| Formula | Space group | System | Functional | Result |
|---|---|---|---|---|
| rhombohedral Sr₃Lu₄O₉ | R3 | temperature: 300 K | DFT (r2SCAN) | frequency below which phonons contribute 50% of κ_L in 100 nm grains 53 cm-1; frequency below which phonons contribute 90% of κ_L in 100 nm grains 151 cm-1 |
| antifluorite Li2Se | Fm-3m | at 300 K | DFT (r2SCAN) | frequency below which phonons contribute 50% of κ_L in 100 nm grains 93 cm-1; frequency below which phonons contribute 90% of κ_L in 100 nm grains 295 cm-1 |
| trigonal RhSi₂O(PO₄)₃ | P321 | temperature: 600 K | DFT (r2SCAN) | frequency below which phonons contribute 90% of κ_L in 100 nm grains 341 cm-1 |
| Cu2CdGeTeSe3 | Cm | at 300 K | r²SCAN+rVV10 | frequency below which phonons contribute 50% of κ_L in 100 nm grains 38 cm-1; frequency below which phonons contribute 90% of κ_L in 100 nm grains 96 cm-1 |
| rhombohedral Gd₃YO₆ | R3̄ | temperature: 600 K | DFT (r2SCAN) | frequency below which phonons contribute 50% of κ_L in 100 nm grains 63 cm-1; frequency below which phonons contribute 90% of κ_L in 100 nm grains 141 cm-1 |
| trigonal ZnNiCoF₆ | P3̄1c | temperature: 300 K | r²SCAN+U | frequency below which phonons contribute 50% of κ_L in 100 nm grains 88 cm-1; frequency below which phonons contribute 90% of κ_L in 100 nm grains 215 cm-1 |
| tetragonal Ca₂ThSi₈O₂₀ | I422 | temperature: 300 K | DFT (r2SCAN) | frequency below which phonons contribute 90% of κ_L in 100 nm grains 625 cm-1 |
| monoclinic Ga₂TeSe₂ | Cc | temperature: 600 K | r²SCAN+rVV10 | frequency below which phonons contribute 50% of κ_L in 100 nm grains 34 cm-1; frequency below which phonons contribute 90% of κ_L in 100 nm grains 87 cm-1 |
| monoclinic Sr₂TiO₄ | P2₁/c | temperature: 300 K | DFT (r2SCAN) | frequency below which phonons contribute 50% of κ_L in 100 nm grains 58 cm-1; frequency below which phonons contribute 90% of κ_L in 100 nm grains 298 cm-1 |
| trigonal ZnMnAsO₆ | P3̄1c | temperature: 300 K | r²SCAN+U | frequency below which phonons contribute 50% of κ_L in 100 nm grains 97 cm-1; frequency below which phonons contribute 90% of κ_L in 100 nm grains 275 cm-1 |
| orthorhombic CsYHgSe₃ | Cmcm | temperature: 300 K | r²SCAN+rVV10 | frequency below which phonons contribute 50% of κ_L in 100 nm grains 42 cm-1; frequency below which phonons contribute 90% of κ_L in 100 nm grains 118 cm-1 |
| MgVO2 | R-3m | at 600 K | r²SCAN+U | frequency below which phonons contribute 50% of κ_L in 100 nm grains 191 cm-1; frequency below which phonons contribute 90% of κ_L in 100 nm grains 391 cm-1 |
| tetragonal ZnBeSi₂N₄ | I4̄ | temperature: 300 K | DFT (r2SCAN) | frequency below which phonons contribute 50% of κ_L in 100 nm grains 157 cm-1; frequency below which phonons contribute 90% of κ_L in 100 nm grains 438 cm-1 |
| open-framework Si (Si24) | - | temperature: 300 K | DFT (r2SCAN) | frequency below which phonons contribute 50% of κ_L in 100 nm grains 148 cm-1; frequency below which phonons contribute 90% of κ_L in 100 nm grains 275 cm-1 |
| rhombohedral Ba₃Ru₂O₉ | R3̄c | temperature: 300 K | DFT (r2SCAN) | frequency below which phonons contribute 50% of κ_L in 100 nm grains 46 cm-1; frequency below which phonons contribute 90% of κ_L in 100 nm grains 158 cm-1 |
| cubic Ba₂ScRuO₆ | Fm3̄m | temperature: 300 K | DFT (r2SCAN) | frequency below which phonons contribute 50% of κ_L in 100 nm grains 101 cm-1; frequency below which phonons contribute 90% of κ_L in 100 nm grains 302 cm-1 |
| monoclinic Bi₃InSn₂Se₈ | C2/m | temperature: 300 K | r²SCAN+rVV10 | frequency below which phonons contribute 50% of κ_L in 100 nm grains 31 cm-1; frequency below which phonons contribute 90% of κ_L in 100 nm grains 112 cm-1 |